Simulation summary

Within r2SCAN+rVV10, Rb2Ce2NpS6 (space group No. 12) is found to have a density-of-states mass of conduction electrons of 15 m₀, an effective density of states at the conduction band edge at 300 K of 1.4e+21 cm⁻³, an energy separation to the next conduction band of the same spin of 0.00 eV, a separation between the spin-up and spin-down conduction band minima of 0.70 eV, a hole eff. mass of 28 m₀ and a DOS effective mass m*_DOS (holes) of 10 m₀. BaCa3Te4 (space group No. 194) was studied in r2SCAN+rVV10, where its density-of-states mass of conduction electrons equals 1.2 m₀, its effective density of states at the conduction band edge at 300 K equals 3.2e+19 cm⁻³, its splitting between the lowest and second-lowest conduction bands equals 0.00 eV, its hole eff. mass equals 0.44 m₀, its DOS effective mass m*_DOS (holes) equals 0.55 m₀ and its 300 K effective density of valence-band states NV equals 1e+19 cm⁻³. K2Sc2PaSe6 (space group C2/m) was studied in r2SCAN+rVV10, where its density-of-states mass of conduction electrons equals 1.8 m₀, its effective density of states at the conduction band edge at 300 K equals 5.9e+19 cm⁻³, its energy separation to the next conduction band of the same spin equals 0.07 eV, its separation between the spin-up and spin-down conduction band minima equals 0.08 eV, its DOS effective mass m*_DOS (holes) equals 13 m₀ and its 300 K effective density of valence-band states NV equals 1.2e+21 cm⁻³. Within r2SCAN+rVV10, CsAlGeSe3 (space group Cmcm) is found to have a density-of-states mass of conduction electrons of 1.1 m₀, an effective density of states at the conduction band edge at 300 K of 2.8e+19 cm⁻³, a splitting between the lowest and second-lowest conduction bands of 0.42 eV, a hole eff. mass of 0.37 m₀, a DOS effective mass m*_DOS (holes) of 0.79 m₀ and a 300 K effective density of valence-band states NV of 1.8e+19 cm⁻³. Within r2SCAN+rVV10, CsKPtH2 (space group No. 160) is found to have a density-of-states mass of conduction electrons of 2.5 m₀, an effective density of states at the conduction band edge at 300 K of 9.7e+19 cm⁻³, a splitting between the lowest and second-lowest conduction bands of 1.72 eV, a hole eff. mass of 48 m₀ and an E(VB) − E(VB−1) of 0.00 eV. Tl4PaSe4 (space group No. 12) was studied in r2SCAN+rVV10, where its density-of-states mass of conduction electrons equals 3.3 m₀, its effective density of states at the conduction band edge at 300 K equals 1.5e+20 cm⁻³, its energy separation to the next conduction band of the same spin equals 0.06 eV, its DOS effective mass m*_DOS (holes) equals 16 m₀, its 300 K effective density of valence-band states NV equals 1.7e+21 cm⁻³ and its splitting between the top valence band and the next same-spin band equals 1.04 eV. Within r2SCAN+rVV10, BaGaAs (space group No. 156) is found to have a density-of-states mass of conduction electrons of 0.36 m₀, an effective density of states at the conduction band edge at 300 K of 5.5e+18 cm⁻³, a splitting between the lowest and second-lowest conduction bands of 2.02 eV, a hole eff. mass of 0.34 m₀, a DOS effective mass m*_DOS (holes) of 1.7 m₀ and a 300 K effective density of valence-band states NV of 5.5e+19 cm⁻³. Mg2InSbO6 (space group No. 146) was studied in r2SCAN meta-GGA, where its density-of-states mass of conduction electrons equals 0.33 m₀, its effective density of states at the conduction band edge at 300 K equals 4.8e+18 cm⁻³, its splitting between the lowest and second-lowest conduction bands equals 3.86 eV, its hole eff. mass equals 4.0 m₀, its DOS effective mass m*_DOS (holes) equals 13 m₀ and its 300 K effective density of valence-band states NV equals 1.2e+21 cm⁻³. Within r2SCAN meta-GGA, Li3GaAs2 (space group No. 72) is found to have a density-of-states mass of conduction electrons of 0.34 m₀, an effective density of states at the conduction band edge at 300 K of 5e+18 cm⁻³, a splitting between the lowest and second-lowest conduction bands of 1.44 eV, a hole eff. mass of 0.48 m₀, a DOS effective mass m*_DOS (holes) of 1.5 m₀ and a 300 K effective density of valence-band states NV of 4.5e+19 cm⁻³. Within r2SCAN meta-GGA, NaClF2 (space group No. 194) is found to have a density-of-states mass of conduction electrons of 1.2 m₀, an effective density of states at the conduction band edge at 300 K of 3.2e+19 cm⁻³, a splitting between the lowest and second-lowest conduction bands of 0.76 eV, a hole eff. mass of 4.1 m₀, a DOS effective mass m*_DOS (holes) of 6.4 m₀ and a 300 K effective density of valence-band states NV of 4e+20 cm⁻³. CsLiFe2Br8 (space group No. 12) was studied in r2SCAN+U+rVV10, where its density-of-states mass of conduction electrons equals 15 m₀, its effective density of states at the conduction band edge at 300 K equals 1.5e+21 cm⁻³, its energy separation to the next conduction band of the same spin equals 0.00 eV, its hole eff. mass equals 3.0 m₀, its DOS effective mass m*_DOS (holes) equals 4.2 m₀ and its 300 K effective density of valence-band states NV equals 2.1e+20 cm⁻³. Pb(AsF6)2 (space group No. 115) was studied in r2SCAN+rVV10, where its density-of-states mass of conduction electrons equals 1.5 m₀, its effective density of states at the conduction band edge at 300 K equals 4.5e+19 cm⁻³, its splitting between the lowest and second-lowest conduction bands equals 0.52 eV, its hole eff. mass equals 2.5 m₀, its DOS effective mass m*_DOS (holes) equals 4.1 m₀ and its 300 K effective density of valence-band states NV equals 2.1e+20 cm⁻³.